[PET-OMat-S (machine-learned potential)] BaSr2CaSe2S2 (P2/m): cell volume = 240.9 Å³, number of formula units Z = 1, volume per atom = 30.12 Å³
[GGA-PBE] GeScSbSe2Te2 (F222): cell volume (Z = 4) = 799.1 Å³
[r²SCAN+rVV10] Sr2RuIO6 (R-3): cell volume (hexagonal axes, 90 atoms) = 1375 Å³, volume per atom = 15.28 Å³
[DFT-LDA] CaCdO2 (Pnma): cell volume = 206.7 Å³, number of atoms in the cell = 16
[r2SCAN meta-GGA] Mg4In3Cd (P4/mmm): cell volume = 177.7 Å³, number of formula units Z = 1
[BEEF-vdW] CdI2-type VTe2: cell volume = 81.95 Å³, number of atoms in the cell = 3
[HISS] CaCdGa3 (F222): cell volume (20 atoms) = 420.1 Å³, volume per atom = 21.00 Å³
[r²SCAN+rVV10] HfPo2 (P-3m1): cell volume = 99.33 Å³, number of formula units Z = 1
[HSE06 hybrid DFT] V4FeMo3 (Fmmm): cell volume = 431.9 Å³, number of atoms in the cell = 32
[GGA-PBEsol] B2 AuMg (Pm-3m): cell volume (Z = 1) = 34.53 Å³
[GGA-PBE] ZnCr2Se4 (Fd-3m): cell volume = 1189 Å³, number of atoms in the cell = 56, volume per atom = 21.22 Å³
[r2SCAN meta-GGA] Li2Ba4SrGa2P4H2S2 (P21/c): cell volume = 1653 Å³, number of formula units Z = 4
[MACE-MPA-0 (machine-learned potential)] LaNiN (P42/mmc): cell volume (6 atoms) = 99.83 Å³
[r²SCAN+rVV10] ThNbC2 (Pnma): cell volume = 240.2 Å³, number of formula units Z = 4
[GGA-PBE] PdIr3GeSi (Pmma): cell volume (12 atoms) = 174.8 Å³, volume per atom = 14.56 Å³
[r2SCAN meta-GGA] FeB (I41/amd): cell volume (Z = 8) = 130.6 Å³